DFT results

FeRhPt14 (Amm2); r2SCAN; resistivity–mean free path product along the worst axis 11.4 ×10⁻¹⁶ Ω m²; current spin polarisation P 6 %
Ti$_4$V$_2$Si$_3$C$_3$ (C2/c, No. 15); r2SCAN; resistivity–mean free path product along the worst axis 24.7 ×10⁻¹⁶ Ω m²
Mg$_5$Al$_9$ (R-3m, No. 166); r2SCAN; resistivity–mean free path product along the worst axis 13.0 ×10⁻¹⁶ Ω m²
Cu$_2$PS$_4$ (I-42m, No. 121); r2SCAN; resistivity–mean free path product along the worst axis 34.6 ×10⁻¹⁶ Ω m²; current spin polarisation P -67 %
LaMnAlGe$_2$ (I-4m2, No. 119); r2SCAN; resistivity–mean free path product along the worst axis 179 ×10⁻¹⁶ Ω m²
La12Co5In (Immm); r2SCAN; resistivity–mean free path product along the worst axis 47.1 ×10⁻¹⁶ Ω m²; current spin polarisation P -2 %
Ce$_2$BiN (P4/nmm, No. 129); r²SCAN+rVV10; resistivity–mean free path product along the worst axis 425 ×10⁻¹⁶ Ω m²; current spin polarisation P -15 %
VMn$_2$Rh$_3$ (Pmmm, No. 47); r2SCAN; resistivity–mean free path product along the worst axis 24.4 ×10⁻¹⁶ Ω m²; current spin polarisation P -3 %
Hf$_2$Pd$_5$Pt (Pbam, No. 55); r2SCAN; resistivity–mean free path product along the worst axis 58.2 ×10⁻¹⁶ Ω m²
Sc$_3$CoGa$_3$Si$_2$ (P-62m, No. 189); r2SCAN; resistivity–mean free path product along the worst axis 30.8 ×10⁻¹⁶ Ω m²
SmIr$_2$Ge$_2$ (P4/nmm, No. 129); r2SCAN; resistivity–mean free path product along the worst axis 45.6 ×10⁻¹⁶ Ω m²
HfZrPd$_2$Cu$_2$Ga$_2$ (P-4m2, No. 115); r2SCAN; resistivity–mean free path product along the worst axis 17.4 ×10⁻¹⁶ Ω m²